| Compound | Space group | System | Method | Result |
|---|---|---|---|---|
| Mg5Sn3Se8 | #166 | - | HSE06 | computed minimum direct band gap 1.326 eV; hole effective mass mh* harmonically averaged over directions 0.529 m₀ |
| PdPtSn2S6 | #8 | - | HSE06 | computed minimum direct band gap 2.325 eV |
| B2NSb | #122 | - | DSH | computed minimum direct band gap 2.514 eV |
| SrAl2C2 | #164 | - | Hartree-Fock | computed minimum direct band gap 8.250 eV |
| Hf2N2S | #194 | - | mBJ | computed minimum direct band gap 2.847 eV |
| In4AlAs5 | #8 | +1.5% biaxial strain in the (100) plane, other dimensions held | HSE06 | computed minimum direct band gap 0.608 eV; E_strain 5.407 meV per atom; half-trace of the in-plane stress tensor (compression negative) 2.081 GPa |
| InAl6N7 | #160 | +1% uniaxial strain along [0001], other dimensions held | HSE06 | computed minimum direct band gap 2.423 eV |
| CClF3 | #36 | at 2 GPa | HSE06+D3 | computed minimum direct band gap 8.801 eV |